crystal & space group & method & result \\
\hline
Mo$_2$Ru$_4$CuAl & R$\bar{3}$m & SevenNet-l3i5 (machine-learned potential) & unit-cell volume (hexagonal axes) 341.6 Å³; number of formula units Z 3; volume per atom 14.23 Å³ \\
Cu$_2$InAlSe$_3$S & P1 & r2SCAN & unit-cell volume 177.1 Å³; number of formula units Z 1; volume per atom 22.14 Å³ \\